Simulation summary

We ran DFT (r2SCAN) on Ti₅Be₂B₈ (space group #65) and found that its cell volume V is 270.6 Å³ and its number of formula units Z is 2.
We ran DFT (r2SCAN) on Ni2GaAl (space group Fm-3m) and found that its cell volume V (16 atoms) is 188.9 Å³ and its volume per atom is 11.81 Å³.
We ran DFT (r2SCAN) on RbCd₂GaO₄ (space group #121) and found that its cell volume V is 246.6 Å³ and its number of formula units Z is 2.
We ran r2SCAN+rVV10 on Sr2ScSbO6 (space group P21/c) and found that its cell volume V is 258.4 Å³, its number of atoms in the cell is 20 and its volume per atom is 12.92 Å³.
We ran DFT (r2SCAN) on Cs₂YCuBr₆ (space group #225) and found that its cell volume V is 1322 Å³ and its number of atoms in the cell is 40.
We ran PET-OMat-S+D3(BJ) (machine-learned potential) on Y₂Se₃ (space group #166) and found that its cell volume V (hexagonal axes) is 414.1 Å³ and its number of atoms in the cell is 15.
When Ti4InC2O (space group P-6m2) is calculated with r2SCAN+rVV10, the cell volume V (Z = 1) is 98.57 Å³.
We ran DFT (r2SCAN) on Y3Ni7As4 (space group C2/m) and found that its cell volume V is 422.2 Å³, its number of formula units Z is 2 and its volume per atom is 15.08 Å³.
We ran r2SCAN+D3(BJ) on RbBeF3 (space group P212121) and found that its cell volume V is 313.0 Å³ and its number of formula units Z is 4.
When Ba₃TiO₅ (space group #140) is calculated with DFT (PBE), the cell volume V is 649.4 Å³ and the number of formula units Z is 4.
We ran DFT (r2SCAN) on Th3Ni3Sb4 (space group I-43d) and found that its cell volume V is 889.2 Å³ and its number of formula units Z is 4.
We ran r2SCAN+rVV10 on In₃SnI₅ (space group #164) and found that its cell volume V (Z = 2) is 744.5 Å³ and its volume per atom is 41.36 Å³.
We ran SevenNet-0 (machine-learned potential) on NbIr₃ (space group #166) and found that its cell volume V (hexagonal axes) is 182.0 Å³ and its number of atoms in the cell is 12.
When CdGa2Se4 (space group C2) is calculated with PET-OMat-S+D3(BJ) (machine-learned potential), the cell volume V is 357.8 Å³ and the number of atoms in the cell is 14.
We ran DFT (r2SCAN) on MgCd₃Zn₂Te₆ (space group #8) and found that its cell volume V is 786.0 Å³ and its number of formula units Z is 2.
When anatase TiO₂ (space group #141) is calculated with GFN1-xTB (tight binding), the cell volume V (Z = 4) is 122.1 Å³ and the volume per atom is 10.18 Å³.